DFT results

According to DFT-PBEsol, half-Heusler NiLuSb (F-43m, #216) has a unit cell volume of 236.5 Å³ and a number of atoms in the cell of 12. According to r²SCAN+rVV10, BeAlAsSe (R3m) has a unit cell volume (hexagonal axes, 12 atoms) of 241.7 Å³.